Task: estimate the r2SCAN result for Ge2SiC in P-4m2 (-1.5% biaxial strain in the (001) plane).
Answer: a-axis length 3.516 angstrom, unit-cell parameter c 5.195 angstrom, ρ 4.792 g/cm^3, mean nearest-neighbor separation 2.132 angstrom, smallest first-neighbour distance of germanium 2.073 angstrom and maximum distance from Ge to its first-shell neighbors 2.311 angstrom

Task: estimate the MACE-MPA-0 (machine-learned potential) result for TiP in P63/mmc.
Answer: average volume per atom 15 Å³/atom

Q: What does r2SCAN+rVV10 with independent particles and HSE06's gap, at 589 nm give for Na4ZnPCl3 in P63/mmc?
A: The birefringence at 589 nm (if below the direct band gap) is 0.407 and the real part of the refractive index at 589 nm (provided the direct gap exceeds the photon energy) is 2.12.

Task: estimate the PBEsol result for the (100) surface of AuSn2Sb2 in Aea2 (13.1 Å film).
Answer: E_vac − EF 4.3 eV

Task: estimate the r2SCAN result for PtBeSi in C222_1.
Answer: average volume per atom 13 Å³/atom

Q: What does PBEsol give for Au in Fm-3m (+2% biaxial strain in the (001) plane)?
A: The ρ is 19.15 g/cm^3, the mean nearest-neighbor separation is 2.866 angstrom, the smallest first-neighbour distance of gold is 2.866 angstrom, the maximum distance from Au to its first-shell neighbors is 2.944 angstrom and the (001) out-of-plane strain is -3.455 %.
In experiments on unstrained Au (fc cubic, Fm-3m), the density is 19.3 g/cm³ (293 K).

Task: estimate the r2SCAN+rVV10 result for SiBr2 in Pnma.
Answer: E_f -0.7 eV/atom

Q: What does LDA give for Al3P2As in P3m1?
A: The minimum optical phonon frequency ω_min at the Γ point (imaginary modes negative) is 75.98 1/cm.